{"compound": "monoclinic As1 Ru1 Te1", "space_group": "P2₁/c", "method": "r2SCAN meta-GGA", "me* [m_0]": 0.72}
{"compound": "Ba5Mg", "space_group": "Cmmm", "method": "HSE06 hybrid DFT", "lowest zone-center optical phonon frequency (negative if imaginary) [cm⁻¹]": 21.93}
{"compound": "FeIr4", "space_group": "C2/m", "system": "-3% biaxial strain in the (001) plane", "method": "DFT (PBEsol)", "electronic density of states near the Fermi level (within about 0.4 eV) [states/eV per atom]": 0.956, "maximum local spin moment [μ_B]": 2.117, "ΔE vs. the undeformed cell [meV per atom]": 52.61, "average in-plane normal stress (+ tensile, − compressive) [GPa]": -21.76}
{"compound": "monoclinic Mg7 O40 Rh1 Sn15 Tl1", "space_group": "Pm", "method": "r2SCAN meta-GGA", "mean atomic volume [Å3/atom]": 13.1}
{"compound": "orthorhombic Ag2 Ge1 O4 Pb1", "space_group": "I222", "method": "DFT (PBEsol)", "me* [m_0]": 0.74}
{"compound": "(010)-oriented monoclinic Al1 Cs3 O3 surface", "space_group": "P2₁/c", "system": "top layer Cs, then Cs and O, from the bulk band edges", "method": "r2SCAN meta-GGA", "E_vac − E_CBM [eV]": -0.61}
{"compound": "Ba2Au4ZnSi3", "space_group": "P-4m2", "method": "r2SCAN meta-GGA", "number of electrons in occupied 5p states per Ba atom": 6.0, "occupied Ba 5p band centre relative to EF [eV]": -13.34, "number of electrons in occupied 5d states per Au atom": 9.6, "occupied Au 5d band centre relative to EF [eV]": -5.17, "number of electrons in occupied 3d states per Zn atom": 10, "occupied Zn 3d band centre relative to EF [eV]": -7.80}
{"compound": "cubic Al3 Se4", "space_group": "P4̄3m", "method": "r²SCAN+rVV10", "formation energy from the elements [eV per atom]": -0.77}
{"compound": "tetragonal Co1 Cr4 V5", "space_group": "P4/mmm", "method": "r2SCAN meta-GGA", "magnetization M [μ_B/atom]": 0.10}
{"compound": "monoclinic Ga4 Rh2 Sc3", "space_group": "C2/m", "method": "r2SCAN meta-GGA", "interband imaginary permittivity ε″ at 0.5 eV": 50, "interband imaginary permittivity ε″ at 0.75 eV": 28, "interband imaginary permittivity ε″ at 1 eV": 20, "interband imaginary permittivity ε″ at 1.25 eV": 27, "interband imaginary permittivity ε″ at 1.5 eV": 26, "interband imaginary permittivity ε″ at 2 eV": 19}
{"compound": "wurtzite-stannite Cu₂ZnSiSe₄", "method": "DFT (PBEsol)", "mean atomic volume [Å3/atom]": 20.8}
{"compound": "monoclinic Cu8 Sn3", "space_group": "C2/m", "system": "on the lattice of Ag8Sn3", "method": "DFT (PBEsol)", "electronic density of states near the Fermi level (within about 0.4 eV) [states/eV per atom]": 0.327}
{"compound": "Na3TaSeTe3", "space_group": "R3m", "method": "revM11", "calculated lowest direct bandgap [eV]": 5.696}
{"compound": "(101̄0)-oriented trigonal Al1 Au1 Ni1 Zr1 surface", "space_group": "P3̄m1", "system": "14.7 Å film", "method": "HSE06 hybrid DFT", "electronic density of states near the Fermi level (within about 0.2 eV) [states/eV per atom]": 0.448}
{"compound": "triclinic As4 Li3 O12", "space_group": "P1̄", "method": "HSE06 hybrid DFT", "calculated bandgap [eV]": 1.96}
{"compound": "monoclinic Co1 Li3 Mn1 Ni1 O6", "space_group": "C2", "method": "HSE06 hybrid DFT", "largest magnitude of the magnetisation integrated over one Mn-centred atomic sphere [μ_B]": 2.68, "largest magnitude of the magnetisation integrated over one Ni-centred atomic sphere [μ_B]": 1.68}